{"formula": "ordered In0.5Ga0.5N", "sg": "I-42d", "case": "T = 600 K", "xc": "DFT (r2SCAN)", "median free path ℓ of the phonons that carry heat [nm]": 81, "thermal-conductivity-weighted median phonon group velocity [km s⁻¹]": 3.3, "τ_median of heat-conducting phonons [ps]": 25}
{"formula": "Li2GaAlO4", "sg": "I-4", "xc": "hybrid DFT (HSE06)", "calculated band-gap energy [eV]": 6.01}
{"formula": "zinc telluride (ZnTe)", "case": "diffusion of Zn-site Na via Zn vacancies, triply negative", "xc": "DFT (r2SCAN)", "remark": "The guest and the vacancy have formal charges of one sign, so they may repel, and be kept together only by the definition; In r2SCAN a form with the empty site further from the guest, or the host further rearranged, lies up to 0.2 eV below the lowest compact form", "migration energy (Em) for three-dimensional transport [eV]": 1.24}
{"formula": "Fm-3m Fe3Al(111) deposited on P6_422 TaSi2(0001)", "xc": "r²SCAN+rVV10", "work of separation [J/m^2]": 4.58, "shortest distance across the interface [Å]": 2.28, "work function of the film minus that of the substrate [eV]": -0.37}